DFT results

With r2SCAN, we obtain for the 189Os Mössbauer spectrum of Sr2Os3B5 (C2) an average isomer shift relative to a ¹⁸⁹Ir source of -0.47 mm/s.